Computed values

With r²SCAN, we obtain for NbCuSi (P4/nmm) a DOS at E_F of 0.15 per eV per atom.
With r²SCAN, we obtain for TaTi₂ (P6/mmm, #191) a DOS at E_F of 0.76 per eV per atom.
With r²SCAN, we obtain for Cu₂Ni₄P₆Sr₃ (Immm, #71) a DOS at E_F of 0.50 per eV per atom.
With r²SCAN, we obtain for ordered Mg₁.₅Zn₀.₅Sn (Ibam, #72) a DOS at E_F of 0.28 per eV per atom.
With r²SCAN, we obtain for N₂SbSnTi₄ (P6̄m2, #187) a DOS at E_F of 0.63 per eV per atom.
Calculations on N₂SSc₄Si (P6̄m2, #187) with r²SCAN yield a DOS at E_F of 0.28 per eV per atom.
Calculations on CoPtScSn (F4̄3m, #216) with r²SCAN yield a DOS at E_F of 0.23 per eV per atom.
Calculations on Al₄La₃Pd₂ (C2/m, #12) with r²SCAN yield a DOS at E_F of 0.40 per eV per atom.
With r²SCAN, we obtain for Au₃CsGa₂ (Pnma, #62) a DOS at E_F of 0.32 per eV per atom.
With r²SCAN, we obtain for C₃NO₂Ti₆ (C2/m, #12) a DOS at E_F of 0.31 per eV per atom.
Calculations on As₆HfY₅ (C2/m, #12) with r²SCAN yield a DOS at E_F of 0.17 per eV per atom.
With r²SCAN, we obtain for Sc₅Zn₃Zr (P6₃/mcm, #193) a DOS at E_F of 0.65 per eV per atom.